When Ta2TeO8 (space group C2/m) is calculated with r2SCAN, the hole mass (at 2° from a) is 2.2 m_e, the hole mass (along b) is 5.3 m_e and the hole mass (at 2° from the normal to the ab plane) is 31 m_e.

When LiY2AgS4 (space group P2/m) is calculated with r2SCAN, the hole mass (at 12° from [10−1]) is 0.32 m_e, the hole mass (along b) is 1.2 m_e and the hole mass (at 10° from [101]) is 1.6 m_e.

When Li2IrCuH6 (space group P-3m1) is calculated with r2SCAN, the hole mass (in the ab plane) is 1.5 m_e and the hole mass (along c) is 0.73 m_e.

We ran r2SCAN+rVV10 on Rb2NaZnCl5 (space group Cmc21) and found that its hole mass (along a) is 1.3 m_e and its hole mass (along c) is 20 m_e.

When Cd3(BO3)(PO4) (space group Pna21) is calculated with r2SCAN, the hole mass (along a) is 2.8 m_e, the hole mass (along c) is 4.6 m_e and the hole mass (along b) is 7.1 m_e.

We ran r2SCAN+rVV10 on Cs3K3CaBr8 (space group R-3m) and found that its hole mass (in the ab plane) is 7.4 m_e and its hole mass (along c) is 5.4 m_e.

We ran r2SCAN+U on Ag2CoAlF7 (space group P-1) and found that its hole mass (at 40° from b) is 7.1 m_e, its hole mass (at 27° from the normal to the bc plane) is 9.6 m_e and its hole mass (at 31° from c) is 17 m_e.

We ran r2SCAN on olivine-type LiMgPO4 and found that its hole mass (along b) is 1.9 m_e, its hole mass (along a) is 4.0 m_e and its hole mass (along c) is 7.2 m_e.

When GdYCu2O4 (space group P-3m1) is calculated with r2SCAN, the hole mass (in the ab plane) is 3.2 m_e and the hole mass (along c) is 12 m_e.

When RbSc(CO3)2 (space group C2/c) is calculated with r2SCAN, the hole mass (along b) is 3.2 m_e, the hole mass (at 6° from a) is 3.5 m_e and the hole mass (at 6° from the normal to the ab plane) is 30 m_e.

We ran r2SCAN+rVV10 on 4H-SnSe2 and found that its hole mass (in the ab plane) is 1.6 m_e and its hole mass (along c) is 1.1 m_e.

When VO(PO4) (space group P4/nmm) is calculated with r2SCAN+rVV10, the hole mass (in the ab plane) is 1.4 m_e and the hole mass (along c) is 5.0 m_e.

When Sr2Mn2O4Te (space group Pnma) is calculated with r2SCAN, the hole mass (along c) is 0.28 m_e and the hole mass (along a) is 1.7 m_e.

We ran r2SCAN on Nd4MnOSe6 (space group P63mc) and found that its hole mass (in the ab plane) is 1.8 m_e and its hole mass (along c) is 1.5 m_e.

We ran r2SCAN on KTlZnF6 (space group P-31c) and found that its hole mass (in the ab plane) is 16 m_e.

When AgMgVCl6 (space group P-31c) is calculated with r2SCAN+U, the hole mass (in the ab plane) is 8.6 m_e and the hole mass (along c) is 3.6 m_e.

We ran r2SCAN on LaInPO (space group R-3m) and found that its hole mass (in the ab plane) is 3.6 m_e and its hole mass (along c) is 0.83 m_e.

When C6H8ClNO (space group P21/c) is calculated with r2SCAN+rVV10, the hole mass (at 2° from the normal to the ab plane) is 19 m_e, the hole mass (along b) is 30 m_e and the hole mass (at 2° from a) is 31 m_e.

When TmCu3S3 (space group R-3) is calculated with r2SCAN, the hole mass (in the ab plane) is 0.55 m_e and the hole mass (along c) is 1.4 m_e.

We ran r2SCAN+rVV10 on defect chalcopyrite HgGa2Te4 (space group I-4) and found that its hole mass (in the ab plane) is 0.44 m_e and its hole mass (along c) is 0.51 m_e.

When Pb(NH3)2F2 (space group C2/m) is calculated with r2SCAN+rVV10, the hole mass (at 6° from the normal to the bc plane) is 0.80 m_e, the hole mass (at 6° from c) is 2.2 m_e and the hole mass (along b) is 4.6 m_e.

We ran r2SCAN+rVV10 on KNa2SbCl6 (space group R3) and found that its hole mass (in the ab plane) is 18 m_e.

We ran r2SCAN+rVV10 on C19H16BrP (space group P21) and found that its hole mass (at 12° from [10−1]) is 1.4 m_e, its hole mass (at 16° from [101]) is 6.4 m_e and its hole mass (along b) is 9.9 m_e.

When Sr5V2N6 (space group C2/c) is calculated with r2SCAN, the hole mass (along b) is 1.9 m_e, the hole mass (at 4° from the normal to the ab plane) is 3.2 m_e and the hole mass (at 4° from a) is 5.5 m_e.